crystal	space group	case	method	result
Pb<sub>0.886</sub>Ge<sub>0.114</sub>Te	Fm-3m	randomly substituted solid solution	HSE06	gaps to the conduction edge at other points (near k = (0.47, 0.47, 0.33)) 1.40 eV
Mo<sub>0.381</sub>Cr<sub>0.619</sub>Si<sub>2</sub>	P6<sub>2</sub>22	randomly substituted solid solution	HSE06	gaps to the conduction edge at other points (K) 1.50 eV
ZrSe<sub>1.5</sub>S<sub>1.5</sub>	P2<sub>1</sub>/m	randomly substituted solid solution	HSE06	gaps to the conduction edge at other points (zone-boundary point k = (0.5, 0, 0)) 1.65 eV; gaps to the conduction edge at other points (zone-boundary point k = (0.5, 0, −0.5)) 1.71 eV
HgSTe (Te fraction 0.5)	P3<sub>2</sub>21	randomly substituted solid solution	HSE06	gaps to the conduction edge at other points (M) 1.65 eV
La3Nb0.2Sb0.8O7	Cmcm	random alloy	HSE06	gaps to the conduction edge at other points (near k = (0, 0.29, 0)) 5.05 eV
MoS1.486Se0.514	R3m	random alloy	HSE06	gaps to the conduction edge at other points (near k = (0.33, 0.34, 0.5)) 1.48 eV; gaps to the conduction edge at other points (near k = (0.18, 0.18, 0)) 1.49 eV
Sc0.35In0.65NbO4	P2/c	random alloy	HSE06	gaps to the conduction edge at other points (near k = (0.44, 0, 0.47)) 5.25 eV; gaps to the conduction edge at other points (near k = (0.49, 0.5, 0.25)) 5.40 eV; gaps to the conduction edge at other points (near k = (0.37, 0, 0.05)) 5.42 eV
CuAl<sub>0.367</sub>Sc<sub>0.633</sub>O<sub>2</sub>	P6<sub>3</sub>/mmc	randomly substituted solid solution	HSE06	gaps to the conduction edge at other points (Γ) 3.66 eV